First-principles data

[DFT-r2SCAN] VTaLa2N5 [P21, #4]: spin polarization at the Fermi level = 5 %
[DFT-r2SCAN] Mn2Zn2GeO8 [C2/m, #12]: bulk elastic modulus = 167 GPa
[r2SCAN, from the Fermi surface] Al4CoFe3 [P4/mmm, #123]: ⟨ħω_p⟩ = 2.78 eV
[r2SCAN+rVV10] cubic Y2O3(110) on top of antifluorite Na2Te(110): work of interfacial separation = 0.851 J/m2, shortest nearest-neighbor distance across the interface = 2.35 angstrom, interfacial dipole energy = -1.27 eV